Simulation summary

monoclinic Zr3Y2Ge4 (P21/c, #14) | DFT-r2SCAN | plasma frequency 1.97 eV | rms Fermi velocity 2.30 ×10⁵ m/s | resistivity times mean free path 31.4 ×10⁻¹⁶ Ω m² | lowest plasma frequency 1.75 eV | highest plasma frequency 2.21 eV | resistivity times mean free path along best axis 25.8 ×10⁻¹⁶ Ω m²
monoclinic SnPu2Rb2Se6 (C2/m, #12) | r2SCAN+rVV10 | plasma frequency 0.28 eV | rms Fermi velocity 1.72 ×10⁵ m/s | lowest plasma frequency 0.05 eV | highest plasma frequency 0.39 eV | resistivity times mean free path along best axis 613 ×10⁻¹⁶ Ω m² | spin polarisation of current 100 %
monoclinic Bi2La6PTe3 (C2/m, #12) | r2SCAN+rVV10 | plasma frequency 2.33 eV | rms Fermi velocity 4.05 ×10⁵ m/s | resistivity times mean free path 39.4 ×10⁻¹⁶ Ω m² | lowest plasma frequency 1.99 eV | highest plasma frequency 2.57 eV | resistivity times mean free path along best axis 32.0 ×10⁻¹⁶ Ω m²
tetragonal GaRu3Ta2 (P4/mmm, #123) | DFT-r2SCAN | plasma frequency 3.75 eV | rms Fermi velocity 3.74 ×10⁵ m/s | resistivity times mean free path 14.9 ×10⁻¹⁶ Ω m² | lowest plasma frequency 0.82 eV | highest plasma frequency 4.55 eV | resistivity times mean free path along best axis 10.1 ×10⁻¹⁶ Ω m²
monoclinic Al3Pd2Ca2 (C2/m, #12) | DFT-r2SCAN | plasma frequency 4.32 eV | rms Fermi velocity 6.34 ×10⁵ m/s | resistivity times mean free path 18.4 ×10⁻¹⁶ Ω m² | lowest plasma frequency 3.32 eV | highest plasma frequency 5.27 eV | resistivity times mean free path along best axis 14.9 ×10⁻¹⁶ Ω m²
tetragonal Ga8In2Cu (P4/mmm, #123) | DFT-r2SCAN | plasma frequency 7.75 eV | rms Fermi velocity 11.2 ×10⁵ m/s | resistivity times mean free path 9.71 ×10⁻¹⁶ Ω m² | lowest plasma frequency 5.51 eV | highest plasma frequency 8.66 eV | resistivity times mean free path along best axis 8.00 ×10⁻¹⁶ Ω m²
tetragonal InZnSb2 (I-42d, #122) | r2SCAN+rVV10 | plasma frequency 4.35 eV | rms Fermi velocity 6.40 ×10⁵ m/s | resistivity times mean free path 18.6 ×10⁻¹⁶ Ω m² | lowest plasma frequency 4.27 eV | highest plasma frequency 4.50 eV | resistivity times mean free path along best axis 17.7 ×10⁻¹⁶ Ω m²
tetragonal PtRh2Mg6 (P42/mnm, #136) | DFT-r2SCAN | plasma frequency 4.43 eV | rms Fermi velocity 5.26 ×10⁵ m/s | resistivity times mean free path 14.4 ×10⁻¹⁶ Ω m² | lowest plasma frequency 4.19 eV | highest plasma frequency 4.54 eV | resistivity times mean free path along best axis 13.8 ×10⁻¹⁶ Ω m²